DFT results

Si$_{5}$W$_{28}$Zr$_{67}$ metallic glass by DFT-r2SCAN (remark: a learned potential made the glass; this method failed its lab check) -> total thermal conductivity at 300 K 5.34 W/(m K), electronic thermal conductivity at 300 K 4.83 W/(m K), vibrational thermal conductivity at 300 K 0.52 W/(m K)
Al$_{6}$Si$_{29}$W$_{65}$ metallic glass by DFT-r2SCAN (remark: a learned potential made the glass; some cells are partly ordered; this method failed its lab check) -> total thermal conductivity at 300 K 4.43 W/(m K), electronic thermal conductivity at 300 K 3.96 W/(m K), vibrational thermal conductivity at 300 K 0.48 W/(m K)
Al$_{12}$W$_{51}$Y$_{20}$Zr$_{17}$ metallic glass by DFT-r2SCAN (remark: a learned potential made the glass; this method failed its lab check) -> total thermal conductivity at 300 K 4.50 W/(m K), electronic thermal conductivity at 300 K 4.06 W/(m K), vibrational thermal conductivity at 300 K 0.43 W/(m K)
Cu$_{74}$Y$_{26}$ metallic glass by DFT-r2SCAN (remark: a learned potential made the glass; this method failed its lab check) -> total thermal conductivity at 300 K 6.81 W/(m K), electronic thermal conductivity at 300 K 6.21 W/(m K), vibrational thermal conductivity at 300 K 0.60 W/(m K)